Computed values

| Crystal | Symmetry | Theory | Remark | Result |
|---|---|---|---|---|
| spinel Li2MoO4 | - | DFT (r2SCAN) | - | unit cell volume 595.3 Å³; number of formula units Z 8 |
| ZnNi2O4 | Fd-3m | DFT (LDA) | - | unit cell volume (Z = 8) 525.4 Å³ |
| Ti4Re3Ni | Im-3m | DFT (r2SCAN) | - | unit cell volume 233.6 Å³; number of formula units Z 2 |
| CoVO4 | I41md | r²SCAN+U+rVV10 | - | unit cell volume (Z = 4) 219.4 Å³ |
| RuAg4Cu5 | P3m1 | DFT (PBEsol) | - | unit cell volume 138.6 Å³; number of formula units Z 1 |
| Sr11Sb10 | Immm | r²SCAN+rVV10 | - | unit cell volume (Z = 4) 2859 Å³ |
| Cd3ZnO4 | P-43m | DFT (PBE) | - | unit cell volume 126.2 Å³; number of atoms in the cell 8 |
| CaSn2Bi2 | R-3m | DFT (PBEsol) | - | unit cell volume (hexagonal axes, Z = 3) 471.8 Å³; volume per atom 31.45 Å³ |
| Cd8S7Se | P3m1 | MACE-MPA-0 (machine-learned potential) | - | unit cell volume 428.4 Å³; number of atoms in the cell 16 |
| Co2GeSi | P21 | DFT (PBEsol) | - | unit cell volume (8 atoms) 90.92 Å³ |
| Ti4AuTl3 | P4/mmm | SevenNet-l3i5 (machine-learned potential) | doubtful: it relaxed to a cell whose proportions differ from the given one's by over 8% | unit cell volume (Z = 1) 157.2 Å³ |
| A15 Cr3Ge | - | SevenNet-l3i5 (machine-learned potential) | - | unit cell volume (8 atoms) 96.56 Å³ |
| TlBi3Te2I6 | P-1 | r²SCAN+rVV10 | - | unit cell volume (24 atoms) 985.7 Å³ |
| Th3Pd2Ga5Al4 | Immm | DFT (r2SCAN) | - | unit cell volume (Z = 2) 546.6 Å³ |
| NaTaO2 | P63/mmc | DFT (PBEsol) | - | unit cell volume 86.29 Å³; number of formula units Z 2 |
| RuZr2N3 | P-3m1 | DFT (PBEsol) | - | unit cell volume (6 atoms) 65.26 Å³ |
| Ga3B3As4P2 | P3m1 | DFT (r2SCAN) | - | unit cell volume 208.1 Å³; number of formula units Z 1 |
| Y4In5 | P63/mcm | DFT (r2SCAN) | - | unit cell volume (18 atoms) 478.8 Å³ |
| YGa3O6 | P42/nmc | DFT (r2SCAN) | - | unit cell volume (Z = 4) 410.8 Å³ |
| Sn2Si4C3Ge3 | Cm | PET-OMat-S (machine-learned potential) | - | unit cell volume 418.0 Å³; number of atoms in the cell 24 |
| TiTaCo3Ir | R3m | DFT (PBEsol) | - | unit cell volume (hexagonal axes) 231.5 Å³; number of formula units Z 3 |
| Be2PtS3 | P42/mmc | HSEsol | - | unit cell volume (12 atoms) 185.5 Å³ |
| Ti2Cr6C4AsP3 | Cm | SevenNet-0 (machine-learned potential) | - | unit cell volume (32 atoms) 362.2 Å³ |
| SrCaTi2O6 | Pmc21 | hybrid DFT (HSE06) | - | unit cell volume (20 atoms) 230.6 Å³; volume per atom 11.53 Å³ |
| Cs2MgGe3Se8 | P212121 | revPBE | it relaxed far from the starting structure | unit cell volume 2190 Å³; number of atoms in the cell 56 |
| Cr2Ti2CN3 | R-3m | DFT (r2SCAN) | - | unit cell volume (hexagonal axes, 24 atoms) 224.6 Å³ |
| zinc-blende GaAs | - | PBE+D3 | - | unit cell volume 186.7 Å³; number of atoms in the cell 8 |
| NaCa2Fe2O5 | C2 | r²SCAN+U | - | unit cell volume 464.8 Å³; number of atoms in the cell 40; volume per atom 11.62 Å³ |
| SrAl2C2 | P-3m1 | DFT (r2SCAN) | - | unit cell volume (Z = 1) 70.50 Å³ |
| HfWMn4 | F-43m | PET-OMAD-S (machine-learned potential) | - | unit cell volume 304.9 Å³; number of atoms in the cell 24 |
| FeAl2Rh3O9 | P63/mmc | r²SCAN+U | - | unit cell volume 306.0 Å³; number of formula units Z 2 |
| antiperovskite Ca3SnO | Pm-3m | SevenNet-0 (machine-learned potential) | - | unit cell volume (Z = 1) 113.5 Å³; volume per atom 22.71 Å³ |